Computed values

Compound; Space group; Case; Functional; Remark; Result
Y2MgPt3Si4; P-4m2; -; r2SCAN meta-GGA; -; "shear modulus 56.3 GPa; Young's modulus 149 GPa; Poisson ratio 0.32; density 8.49 g/cm³; hydrostatic bulk modulus 139 GPa; universal anisotropy index 0.33"
CaThNb₂O₈; C2; -; r2SCAN meta-GGA; -; volume 13.0 Å³ per atom
layered LiCrO2; R-3m; -; HSE06 hybrid DFT; -; formation energy -2.34 eV per atom
NaAgCoBr₄; I4̄; -; r²SCAN+U+rVV10; -; mean electron effective mass 17.00 electron masses
TbHBr2; P63/mmc; -; full matrix elements in PBEsol, on HSE06's bands; -; electron mobility from full matrix elements 9 cm²/(V s)
F-43m CuI(100) on R-3m CuGaO2(01-12); -; -; r²SCAN+rVV10 with HSE06 band edges; -; "valence offset (film less substrate) 1.22 eV; conduction offset (film less substrate) 1.34 eV"
MgTe (magnesium telluride); R3m; -; r2SCAN meta-GGA; without LO-TO splitting; highest zone-center phonon frequency 274 cm⁻¹
Mo₀.₁₁₉W₀.₈₈₁S₂; P6₃/mmc; randomly substituted solid solution; HSE06 hybrid DFT; -; "calculated band gap with spin-orbit coupling 1.52 eV; least direct gap at the points calculated 2.31 eV; calculated gap bowing 0.04 eV"
Sr₂ZnBiAs; Cmc2₁; -; r²SCAN+rVV10; -; "vibrational free energy (50 K) 19 meV/atom; vibrational free energy (100 K) 12 meV/atom; vibrational free energy (200 K) -16 meV/atom; vibrational free energy (298 K) -56 meV/atom; vibrational free energy (600 K) -222 meV/atom; vibrational free energy (1000 K) -502 meV/atom"
MnFeNi6; P4/mmm; -; r2SCAN meta-GGA; -; "magnetisation 1.44 T; spin polarisation at Fermi level -31 %"
Ga₂₆Ge₂₉Si₁₄Te₃₁ glass; -; -; r²SCAN+rVV10; a learned potential made the glass; "density 5.055 g/cm³; Young's modulus 55.553 GPa; mean coordination 3.617; mean bond length 2.560 Å; formation energy -0.020 eV/atom"
Si₀.₅B₀.₃P₀.₂O₁.₉₅ glass; -; -; r²SCAN+rVV10; a learned potential made the glass; "electronic dielectric constant 2.22; static dielectric constant 4.11"
Ba₃Mn₂Ge₄O₁₄; C2; -; r²SCAN+U; -; "nearest neighbours (Ge–O) 1.71 Å; nearest neighbours (Mn–O) 1.88 Å; nearest neighbours (Ba–O) 2.61 Å"
Ti₅Pd₉P₇; Amm2; -; r2SCAN meta-GGA; -; "states at the Fermi level per eV per atom of its element (Ti 3d) 1.01; states at the Fermi level per eV per atom of its element (Pd 4d) 0.24; states at the Fermi level per eV per atom of its element (P 3p) 0.15"
Sc₃Ni₂Ga; P4/mmm; -; r2SCAN meta-GGA; -; "superconducting temperature at other mu star (0.10) 0.70 K; superconducting temperature at other mu star (0.16) 0.13 K"
HfCuSiAs; P4/nmm; electrons as charge carriers; r²SCAN + spin-orbit coupling; The undoped crystal's own electrons and holes change the coefficient by 10 μV/K or more up to 10²¹ per cm³ at 300 K, up to 10²¹ at 600 K and up to 10²¹ at 900 K, and the second set's often at heavier doping and lower temperature too. Those values hang on the overlap, and on giving electrons and holes the same relaxation time. r2SCAN can close a real gap; "Seebeck coefficient at 600 K (doping 1e+18 per cm³) -14 μV/K; Seebeck coefficient at 600 K (doping 1e+19 per cm³) -14 μV/K; Seebeck coefficient at 600 K (doping 1e+20 per cm³) -13 μV/K; Seebeck coefficient at 600 K (doping 1e+21 per cm³) -9 μV/K"